First-principles data

| Compound | Symmetry | Theory | Result |
|---|---|---|---|
| IrRhCaO$_{6}$ | #163 | r²SCAN | NN Ir–O separation 1.94 Å; NN Rh–O separation 1.97 Å; NN Ca–O separation 2.37 Å |
| Au$_{2}$CaGeS$_{4}$ | #23 | r²SCAN+rVV10 | NN Ge–S separation 2.25 Å; NN Au–S separation 2.32 Å; NN Ca–S separation 2.79 Å |
| KPb2YI8 | P2/m | r²SCAN+rVV10 | NN Y–I separation 3.02 Å; NN Pb–I separation 3.14 Å; NN K–I separation 3.38 Å |
| Sr2CaBiN | P4/mmm | r²SCAN+rVV10 | NN Ca–N separation 2.45 Å; NN Sr–N separation 2.60 Å; NN Sr–Bi separation 3.57 Å |
| LiCdScF6 | P-31c | r²SCAN | NN Li–F separation 2.02 Å; NN Sc–F separation 2.02 Å; NN Cd–F separation 2.24 Å |
| VCrSe$_{3}$ | #148 | r²SCAN | NN Cr–Se separation 2.53 Å; NN V–Se separation 2.54 Å |
| MnHoB$_{4}$ | #55 | r²SCAN | shortest B–B distance 1.71 Å; NN Mn–B separation 2.22 Å; NN Ho–B separation 2.57 Å |
| Cs4V2O3(SO4)4 | P-1 | r²SCAN | NN S–O separation 1.44 Å; NN V–O separation 1.58 Å; NN Cs–O separation 3.06 Å |
| Cu$_{2}$YGdO$_{2}$Te$_{2}$ | #99 | r²SCAN | NN Y–O separation 2.26 Å; NN Gd–O separation 2.29 Å; NN Cu–Te separation 2.65 Å |
| Y3NiGa3Ge2 | P-62m | r²SCAN | NN Ni–Ga separation 2.60 Å; NN Ga–Ge separation 2.76 Å; NN Y–Ni separation 2.78 Å |
| ZrMg$_{3}$Sc$_{2}$ | #123 | r²SCAN | NN Mg–Zr separation 3.07 Å; NN Sc–Mg separation 3.07 Å |
| LaWN3 | R3m | r²SCAN | NN W–N separation 1.87 Å; NN La–N separation 2.59 Å |
| Cu$_{2}$CeLaO$_{2}$Te$_{2}$ | #99 | r²SCAN | NN Ce–O separation 2.38 Å; NN La–O separation 2.40 Å; NN Cu–Te separation 2.64 Å |
| LaBaAs$_{2}$S$_{6}$ | #14 | r²SCAN+rVV10 | shortest S–S distance 2.12 Å; NN As–S separation 2.23 Å; NN La–S separation 2.89 Å; NN Ba–S separation 3.15 Å |
| C11H15N3O6S | P21 | r²SCAN+rVV10 | NN H–O separation 0.97 Å; NN H–N separation 1.02 Å; NN C–H separation 1.08 Å; NN C–O separation 1.23 Å; NN C–N separation 1.36 Å; NN O–S separation 1.45 Å |
| Fe$_{2}$BaC$_{2}$ | #139 | r²SCAN | NN Fe–C separation 1.93 Å; NN Ba–C separation 3.24 Å |
| ScCuSrSe$_{2}$S | #63 | r²SCAN | NN Cu–S separation 2.33 Å; NN Cu–Se separation 2.42 Å; NN Sc–S separation 2.64 Å; NN Sr–S separation 3.01 Å |
| GdPrCl$_{3}$ | #12 | r²SCAN+rVV10 | NN Gd–Cl separation 2.78 Å; NN Pr–Cl separation 2.82 Å |
| LaRuAl3 | P63/mmc | r²SCAN | NN Ru–Al separation 2.33 Å; NN La–Al separation 3.24 Å |
| AlRuMnTa | #99 | r²SCAN | NN Ru–Al separation 2.63 Å; NN Mn–Al separation 2.64 Å; NN Ta–Mn separation 2.67 Å |
| MgYB | #63 | r²SCAN | shortest B–B distance 1.72 Å; NN Y–B separation 2.62 Å; shortest Mg–Mg distance 3.06 Å |
| BiCuPd$_{2}$ | #123 | r²SCAN | NN Pd–Cu separation 2.67 Å; NN Pd–Bi separation 2.95 Å |
| Ba$_{2}$S$_{3}$ | #109 | r²SCAN+rVV10 | shortest S–S distance 2.11 Å; NN Ba–S separation 3.07 Å |
| Ni$_{5}$CaP$_{3}$ | #63 | r²SCAN | NN Ni–P separation 2.14 Å; NN Ca–P separation 3.01 Å |
| ZrSc$_{2}$N | #71 | r²SCAN | NN Sc–N separation 2.24 Å; NN Zr–N separation 2.24 Å |
| LiSnO$_{5}$As | #15 | r²SCAN | NN As–O separation 1.69 Å; NN Li–O separation 1.87 Å; NN Sn–O separation 1.96 Å |
| Pt$_{5}$IrRh$_{6}$ | #71 | r²SCAN | NN Rh–Pt separation 2.70 Å; NN Rh–Ir separation 2.71 Å; shortest Pt–Pt distance 2.73 Å |
| MgSc | #59 | r²SCAN | shortest Mg–Mg distance 3.08 Å; NN Sc–Mg separation 3.15 Å |
| Ti$_{3}$Mn$_{5}$Ca$_{7}$SrO$_{24}$ | #8 | r²SCAN+U | NN Mn–O separation 1.87 Å; NN Ti–O separation 1.91 Å; NN Ca–O separation 2.32 Å; NN Sr–O separation 2.40 Å |
| IrRhY$_{2}$Si$_{4}$ | #38 | r²SCAN | NN Ir–Si separation 2.32 Å; NN Rh–Si separation 2.32 Å; NN Y–Si separation 3.13 Å |
| Mg$_{2}$CaAsN | #123 | r²SCAN | NN Mg–N separation 2.12 Å; NN Ca–N separation 2.38 Å; NN Ca–As separation 3.00 Å |
| Cu$_{2}$Ca$_{3}$Ge$_{4}$ | #12 | r²SCAN | NN Cu–Ge separation 2.33 Å; NN Ca–Cu separation 3.17 Å; NN Ca–Ge separation 3.18 Å |